DFT results

## SrPtNi (Imma)
PBEsol results
volume of the unit cell: 213.3 Å³
number of formula units Z: 4
volume per atom: 17.77 Å³